First-principles data

Calculations on beta-lithium orthotantalate (C2/c) with DFT (r2SCAN) yield a coefficient of thermal expansion (CTE) in the a direction at 300 K of 13.6 10⁻⁶/K, a thermal expansion coefficient along the b axis at 300 K of 12.9 10⁻⁶/K and a coefficient of thermal expansion (CTE) in the c direction at 300 K of 24.0 10⁻⁶/K.
Calculations on 1T-hafnium diselenide (P-3m1) with r2SCAN+rVV10 yield a coefficient of thermal expansion (CTE) in the a direction at 300 K of 9.9 10⁻⁶/K, a thermal expansion coefficient along the b axis at 300 K of 9.9 10⁻⁶/K and a coefficient of thermal expansion (CTE) in the c direction at 300 K of 18.8 10⁻⁶/K.
With DFT (r2SCAN), we obtain for Mn3Pt (P-4m2) a coefficient of thermal expansion (CTE) in the a direction at 300 K of 10.9 10⁻⁶/K, a thermal expansion coefficient along the b axis at 300 K of 10.9 10⁻⁶/K and a coefficient of thermal expansion (CTE) in the c direction at 300 K of 16.7 10⁻⁶/K.
With DFT (r2SCAN), we obtain for tetragonal magnesium bismuthate (Bi2MgO6) (P4_2/mnm) a coefficient of thermal expansion (CTE) in the a direction at 300 K of 5.4 10⁻⁶/K, a thermal expansion coefficient along the b axis at 300 K of 5.4 10⁻⁶/K and a coefficient of thermal expansion (CTE) in the c direction at 300 K of 6.6 10⁻⁶/K.
With DFT (r2SCAN), we obtain for hexagonal LaCrGe3 (P6_3/mmc) a coefficient of thermal expansion (CTE) in the a direction at 300 K of 14.4 10⁻⁶/K, a thermal expansion coefficient along the b axis at 300 K of 14.4 10⁻⁶/K and a coefficient of thermal expansion (CTE) in the c direction at 300 K of 17.3 10⁻⁶/K.
Calculations on hexagonal Mn5Ge3 (P6_3/mcm) with DFT (r2SCAN) yield a coefficient of thermal expansion (CTE) in the a direction at 300 K of 14.6 10⁻⁶/K, a thermal expansion coefficient along the b axis at 300 K of 14.6 10⁻⁶/K and a coefficient of thermal expansion (CTE) in the c direction at 300 K of 27.0 10⁻⁶/K.
With r2SCAN+rVV10, we obtain for tetragonal AgCd2InS4 (I-42m) a coefficient of thermal expansion (CTE) in the a direction at 300 K of 4.6 10⁻⁶/K, a thermal expansion coefficient along the b axis at 300 K of 4.6 10⁻⁶/K and a coefficient of thermal expansion (CTE) in the c direction at 300 K of 0.1 10⁻⁶/K.
Calculations on rhombohedral barium titanium oxide (R3m) with DFT (r2SCAN) yield a coefficient of thermal expansion (CTE) in the a direction at 300 K of 10.1 10⁻⁶/K, a thermal expansion coefficient along the b axis at 300 K of 10.1 10⁻⁶/K and a coefficient of thermal expansion (CTE) in the c direction at 300 K of 9.5 10⁻⁶/K. As measured, BaTiO3 (P4mm) has a linear thermal expansion coefficient of 15.7 10⁻⁶/K (single crystal, in the basal plane, 277 to 293 K) and a linear thermal expansion coefficient of 6.2 10⁻⁶/K (single crystal, along c, 277 to 293 K).
Calculations on 6H-perovskite Ba3ZnSb2O9 with DFT (r2SCAN) yield a coefficient of thermal expansion (CTE) in the a direction at 300 K of 14.9 10⁻⁶/K, a thermal expansion coefficient along the b axis at 300 K of 14.9 10⁻⁶/K and a coefficient of thermal expansion (CTE) in the c direction at 300 K of 9.0 10⁻⁶/K.
Calculations on monoclinic ordered Sc0.125Ga0.875N (Cm) with DFT (r2SCAN) yield a coefficient of thermal expansion (CTE) in the a direction at 300 K of 3.4 10⁻⁶/K, a thermal expansion coefficient along the b axis at 300 K of 3.9 10⁻⁶/K and a coefficient of thermal expansion (CTE) in the c direction at 300 K of 3.8 10⁻⁶/K.